Computed values

We ran r²SCAN on orthorhombic GaAu2 in Cmc21 and found that its cell volume V (24 atoms) is 412.8 Å³.